{"compound": "K2TiBr4I2", "space_group": "No. 12", "method": "HSE06", "volume of the unit cell (Z = 2) [Å³]": 653.6}
{"compound": "SnVF2", "space_group": "No. 12", "method": "r²SCAN+U+rVV10", "volume of the unit cell (Z = 2) [Å³]": 150.2}
{"compound": "KRbI2O6", "space_group": "No. 6", "method": "LDA", "volume of the unit cell (10 atoms) [Å³]": 164.3}
{"compound": "Cd2HgMgTe4", "space_group": "No. 8", "method": "PBEsol", "volume of the unit cell (16 atoms) [Å³]": 545.6, "volume per atom [Å³]": 34.10}